When SnCdCu₂Te₂S₂ (space group Fmm2, orthorhombic) is calculated with r²SCAN+rVV10, the bulk over shear modulus is 2.87, the longitudinal sound speed is 3.98 km/s, the transverse sound speed is 1.94 km/s, the mean sound speed is 2.18 km/s, the Debye temperature is 222 K and the minimum lattice thermal conductivity is 0.51 W/(m K).
We ran r²SCAN+U on rutile-type manganese(II) fluoride and found that its bulk over shear modulus is 3.18, its longitudinal sound speed is 5.85 km/s, its transverse sound speed is 2.75 km/s, its mean sound speed is 3.10 km/s, its Debye temperature is 390 K and its minimum lattice thermal conductivity is 1.1 W/(m K). As measured, it has a longitudinal speed of sound of 5.742 km/s (rutile, 293 K, Hill average of single-crystal constants, pulse ultrasonic), a transverse speed of sound of 2.802 km/s (rutile, 298 K, isotropic Hill average from single-crystal elastic constants, ultrasonic pulse) and a Debye temperature of 367 K (rutile type, derived from elastic constants).
When Zn₃Cu₅ (space group Cmmm, orthorhombic) is calculated with r2SCAN meta-GGA (remark: metallic, and in good metals electrons carry most of the heat), the bulk over shear modulus is 3.49, the longitudinal sound speed is 4.71 km/s, the transverse sound speed is 2.14 km/s, the mean sound speed is 2.42 km/s, the Debye temperature is 313 K and the minimum lattice thermal conductivity is 0.95 W/(m K).
When Al₆Fe₆Y (space group Immm, orthorhombic) is calculated with r2SCAN meta-GGA (remark: metallic, and in good metals electrons carry most of the heat), the bulk over shear modulus is 1.36, the longitudinal sound speed is 6.68 km/s, the transverse sound speed is 4.07 km/s, the mean sound speed is 4.50 km/s, the Debye temperature is 553 K and the minimum lattice thermal conductivity is 1.4 W/(m K).
When IrCoBaGe₂ (space group I4̄m2, tetragonal) is calculated with r2SCAN meta-GGA (remark: metallic, and in good metals electrons carry most of the heat), the bulk over shear modulus is 1.60, the longitudinal sound speed is 3.83 km/s, the transverse sound speed is 2.24 km/s, the mean sound speed is 2.48 km/s, the Debye temperature is 269 K and the minimum lattice thermal conductivity is 0.61 W/(m K).
When IrMg₂Ba (space group Cmcm, orthorhombic) is calculated with r2SCAN meta-GGA (remark: metallic, and in good metals electrons carry most of the heat), the bulk over shear modulus is 1.80, the longitudinal sound speed is 3.44 km/s, the transverse sound speed is 1.94 km/s, the mean sound speed is 2.16 km/s, the Debye temperature is 217 K and the minimum lattice thermal conductivity is 0.46 W/(m K).
When TaBa₂N₃ (space group Cmcm, orthorhombic) is calculated with r2SCAN meta-GGA, the bulk over shear modulus is 2.69, the longitudinal sound speed is 4.23 km/s, the transverse sound speed is 2.11 km/s, the mean sound speed is 2.37 km/s, the Debye temperature is 255 K and the minimum lattice thermal conductivity is 0.62 W/(m K).
We ran r²SCAN+rVV10 on CdBaS₂ (space group Pnma, orthorhombic) and found that its bulk over shear modulus is 2.04, its longitudinal sound speed is 3.98 km/s, its transverse sound speed is 2.17 km/s, its mean sound speed is 2.42 km/s, its Debye temperature is 242 K and its minimum lattice thermal conductivity is 0.52 W/(m K).
We ran r²SCAN+rVV10 on AuSbS₃ (space group P2₁/c, monoclinic) and found that its bulk over shear modulus is 1.73, its longitudinal sound speed is 2.43 km/s, its transverse sound speed is 1.39 km/s, its mean sound speed is 1.54 km/s, its Debye temperature is 155 K and its minimum lattice thermal conductivity is 0.33 W/(m K).
When C₆H₈Cu₂Mo₃N₆O₁₀ (space group P1̄, triclinic) is calculated with r²SCAN+rVV10, the bulk over shear modulus is 2.61, the longitudinal sound speed is 3.75 km/s, the transverse sound speed is 1.89 km/s, the mean sound speed is 2.12 km/s, the Debye temperature is 283 K and the minimum lattice thermal conductivity is 0.84 W/(m K).
When PtPdCaSi₂ (space group I4̄m2, tetragonal) is calculated with r2SCAN meta-GGA (remark: metallic, and in good metals electrons carry most of the heat), the bulk over shear modulus is 2.79, the longitudinal sound speed is 4.87 km/s, the transverse sound speed is 2.40 km/s, the mean sound speed is 2.69 km/s, the Debye temperature is 310 K and the minimum lattice thermal conductivity is 0.80 W/(m K).
We ran r²SCAN+rVV10 on K₃GeSe₃ (space group C2/m, monoclinic) and found that its bulk over shear modulus is 1.70, its longitudinal sound speed is 3.41 km/s, its transverse sound speed is 1.96 km/s, its mean sound speed is 2.18 km/s, its Debye temperature is 207 K and its minimum lattice thermal conductivity is 0.42 W/(m K).
When Al₃Fe₅Ca₈O₂₀ (space group P1, triclinic) is calculated with r²SCAN+U, the bulk over shear modulus is 2.01, the longitudinal sound speed is 7.84 km/s, the transverse sound speed is 4.29 km/s, the mean sound speed is 4.79 km/s, the Debye temperature is 625 K and the minimum lattice thermal conductivity is 1.8 W/(m K).
We ran r2SCAN meta-GGA on TaPt2Cu2 (space group C2/m) (remark: metallic, and in good metals electrons carry most of the heat) and found that its bulk over shear modulus is 2.88, its longitudinal sound speed is 4.55 km/s, its transverse sound speed is 2.22 km/s, its mean sound speed is 2.49 km/s, its Debye temperature is 306 K and its minimum lattice thermal conductivity is 0.85 W/(m K).
When SnNa (space group I4₁/acd, tetragonal) is calculated with r2SCAN meta-GGA, the bulk over shear modulus is 1.61, the longitudinal sound speed is 2.98 km/s, the transverse sound speed is 1.74 km/s, the mean sound speed is 1.93 km/s, the Debye temperature is 185 K and the minimum lattice thermal conductivity is 0.37 W/(m K).
When Y₅Ca (space group Amm2, orthorhombic) is calculated with r2SCAN meta-GGA (remark: metallic, and in good metals electrons carry most of the heat), the bulk over shear modulus is 1.48, the longitudinal sound speed is 4.22 km/s, the transverse sound speed is 2.52 km/s, the mean sound speed is 2.78 km/s, the Debye temperature is 255 K and the minimum lattice thermal conductivity is 0.49 W/(m K).
When Rh₃Mg₃Ge (space group R3̄m, rhombohedral) is calculated with r2SCAN meta-GGA (remark: metallic, and in good metals electrons carry most of the heat), the bulk over shear modulus is 1.82, the longitudinal sound speed is 5.68 km/s, the transverse sound speed is 3.20 km/s, the mean sound speed is 3.56 km/s, the Debye temperature is 421 K and the minimum lattice thermal conductivity is 1.1 W/(m K).
When SnRbS₄ (space group P2₁/c, monoclinic) is calculated with r²SCAN+rVV10, the bulk over shear modulus is 1.89, the longitudinal sound speed is 3.42 km/s, the transverse sound speed is 1.90 km/s, the mean sound speed is 2.12 km/s, the Debye temperature is 208 K and the minimum lattice thermal conductivity is 0.44 W/(m K).
We ran r2SCAN meta-GGA on orthorhombic Zn₂BaAs₂ and found that its bulk over shear modulus is 1.71, its longitudinal sound speed is 4.19 km/s, its transverse sound speed is 2.40 km/s, its mean sound speed is 2.67 km/s, its Debye temperature is 279 K and its minimum lattice thermal conductivity is 0.62 W/(m K).
When MoTi₄C₄N (space group R3̄m, rhombohedral) is calculated with r2SCAN meta-GGA (remark: metallic, and in good metals electrons carry most of the heat), the bulk over shear modulus is 1.39, the longitudinal sound speed is 9.88 km/s, the transverse sound speed is 5.99 km/s, the mean sound speed is 6.62 km/s, the Debye temperature is 914 K and the minimum lattice thermal conductivity is 2.6 W/(m K).
We ran r2SCAN meta-GGA on SnPdDy (space group Pnma, orthorhombic) (remark: metallic, and in good metals electrons carry most of the heat) and found that its bulk over shear modulus is 2.49, its longitudinal sound speed is 4.00 km/s, its transverse sound speed is 2.05 km/s, its mean sound speed is 2.29 km/s, its Debye temperature is 244 K and its minimum lattice thermal conductivity is 0.58 W/(m K).
We ran r²SCAN+rVV10 on La6Ge2SbSe3 (space group C2/m) (remark: metallic, and in good metals electrons carry most of the heat) and found that its bulk over shear modulus is 1.70, its longitudinal sound speed is 4.34 km/s, its transverse sound speed is 2.49 km/s, its mean sound speed is 2.77 km/s, its Debye temperature is 264 K and its minimum lattice thermal conductivity is 0.53 W/(m K).
We ran r²SCAN+rVV10 on LaInTe2 (space group Amm2) and found that its bulk over shear modulus is 1.62, its longitudinal sound speed is 3.73 km/s, its transverse sound speed is 2.17 km/s, its mean sound speed is 2.41 km/s, its Debye temperature is 228 K and its minimum lattice thermal conductivity is 0.45 W/(m K).
We ran r2SCAN meta-GGA on TiV4Mo (space group F-43m) (remark: metallic, and in good metals electrons carry most of the heat) and found that its bulk over shear modulus is 8.36, its longitudinal sound speed is 5.79 km/s, its transverse sound speed is 1.86 km/s, its mean sound speed is 2.12 km/s, its Debye temperature is 259 K and its minimum lattice thermal conductivity is 0.90 W/(m K).
When Bi₅Ba₈Se (space group I4̄, tetragonal) is calculated with r²SCAN+rVV10 (remark: metallic, and in good metals electrons carry most of the heat), the bulk over shear modulus is 1.88, the longitudinal sound speed is 2.75 km/s, the transverse sound speed is 1.54 km/s, the mean sound speed is 1.71 km/s, the Debye temperature is 147 K and the minimum lattice thermal conductivity is 0.27 W/(m K).
When Al₂Zn₅S₈ (space group I4̄m2, tetragonal) is calculated with r2SCAN meta-GGA, the bulk over shear modulus is 1.93, the longitudinal sound speed is 5.62 km/s, the transverse sound speed is 3.11 km/s, the mean sound speed is 3.46 km/s, the Debye temperature is 379 K and the minimum lattice thermal conductivity is 0.89 W/(m K).
We ran r2SCAN meta-GGA on FeVNb (space group Amm2, orthorhombic) (remark: metallic, and in good metals electrons carry most of the heat) and found that its bulk over shear modulus is 2.20, its longitudinal sound speed is 6.09 km/s, its transverse sound speed is 3.24 km/s, its mean sound speed is 3.62 km/s, its Debye temperature is 443 K and its minimum lattice thermal conductivity is 1.2 W/(m K).
We ran r2SCAN meta-GGA on Pd₆Ba₂GeB (space group R3̄m, rhombohedral) (remark: metallic, and in good metals electrons carry most of the heat) and found that its bulk over shear modulus is 4.30, its longitudinal sound speed is 3.88 km/s, its transverse sound speed is 1.64 km/s, its mean sound speed is 1.85 km/s, its Debye temperature is 205 K and its minimum lattice thermal conductivity is 0.55 W/(m K).
When GaMn₄Nb (space group F4̄3m, cubic) is calculated with r2SCAN meta-GGA (remark: metallic, and in good metals electrons carry most of the heat), the bulk over shear modulus is 1.54, the longitudinal sound speed is 5.24 km/s, the transverse sound speed is 3.09 km/s, the mean sound speed is 3.43 km/s, the Debye temperature is 429 K and the minimum lattice thermal conductivity is 1.1 W/(m K).
When In₂Ba₇Se₆F₈ (space group C2/m, monoclinic) is calculated with r2SCAN meta-GGA, the bulk over shear modulus is 2.12, the longitudinal sound speed is 3.56 km/s, the transverse sound speed is 1.92 km/s, the mean sound speed is 2.14 km/s, the Debye temperature is 220 K and the minimum lattice thermal conductivity is 0.49 W/(m K).
We ran r2SCAN meta-GGA on CoFe₁₄Ge (space group Cmmm, orthorhombic) (remark: metallic, and in good metals electrons carry most of the heat) and found that its bulk over shear modulus is 2.33, its longitudinal sound speed is 5.84 km/s, its transverse sound speed is 3.05 km/s, its mean sound speed is 3.41 km/s, its Debye temperature is 446 K and its minimum lattice thermal conductivity is 1.3 W/(m K).
We ran r2SCAN meta-GGA on Mg₁₂Pr (space group I4/mmm, tetragonal) (remark: metallic, and in good metals electrons carry most of the heat) and found that its bulk over shear modulus is 1.29, its longitudinal sound speed is 5.99 km/s, its transverse sound speed is 3.70 km/s, its mean sound speed is 4.08 km/s, its Debye temperature is 421 K and its minimum lattice thermal conductivity is 0.90 W/(m K).